Computed values

Au1 Si1 Y1 (P6̄m2) was studied in r2SCAN (remark: doubtful: it relaxed to a cell whose proportions differ from the given one's by over 8%), where its formation energy equals -0.92 eV per atom.
Within r2SCAN, Re1 Si1 Ta1 (P6̄2m) is found to have a formation energy of -0.53 eV per atom.
Within r²SCAN+rVV10, RbCmSe4 (P4/nbm) is found to have a formation energy of -1.32 eV per atom.
Au2 Mg1 Sc1 (P4/mmm) was studied in r2SCAN, where its formation energy equals -0.75 eV per atom.